Compound & Symmetry & Case & Method & Remark & Result \\
\hline
BiCuOSe & P4/nmm & holes & r2SCAN + spin-orbit coupling & The undoped crystal's own electrons and holes change the coefficient by 10 μV/K or more up to 10¹⁸ per cm³ at 300 K, up to 10²⁰ at 600 K and up to 10²⁰ at 900 K, and the second set's often at heavier doping and lower temperature too. Those values, of which some even have their sign reversed, hang on the gap, and on giving electrons and holes the same relaxation time. r2SCAN usually makes a gap too narrow. HSE06 gives these bands a gap of 0.72 eV & Seebeck coefficient α for a doping density of 1e+18/cm³ at 900 K -113 uV/K; Seebeck coefficient α for a doping density of 1e+19/cm³ at 900 K -93 uV/K; Seebeck coefficient α for a doping density of 1e+20/cm³ at 900 K 134 uV/K; Seebeck coefficient α for a doping density of 1e+21/cm³ at 900 K 195 uV/K \\
MgV2O6 & C2/m & - & DFT (r2SCAN) & - & occupation n_3d per V atom 2.9; centroid of the occupied V 3d PDOS (E_VBM = 0) -3.17 eV; occupation n_2p per O atom 4.8; centroid of the occupied O 2p PDOS (E_VBM = 0) -2.18 eV \\
In2CrTe4 & #164 & temperature: 300 K & r2SCAN+rVV10 & metallic, and in good metals electrons carry most of the heat; the lattice part leaves out scattering by electrons, so may be too high & lattice thermal conductivity 3.3 W m⁻¹ K⁻¹; κ_L (isotopically pure) 3.4 W m⁻¹ K⁻¹; phonon thermal conductivity for a grain size of 100 nm 2.2 W m⁻¹ K⁻¹; thermal diffusivity of the lattice 2.7 mm²/s; constant-volume heat capacity 1.22 MJ/(m³ K); heat-capacity-weighted mean anharmonic linewidth relative to frequency (%) 2.2 \\
C5H2AgN5 & Pna21 & - & r2SCAN+rVV10 & - & conduction-band effective mass 5.40 m0 \\